crystal  symmetry  system  method  E_ads(H2O) on a metal or metalloid ion [eV]  E_ads(NH3) on a metal or metalloid ion [eV]  cation-site adsorption energy of H2O relative to that of NH3 [eV]
Fe2GaO2(BO3)  Pbam  (001) surface, on: cation, u: Fe 2.4  r2SCAN+U with 2.4 eV on Fe  -0.82  -1.07  0.25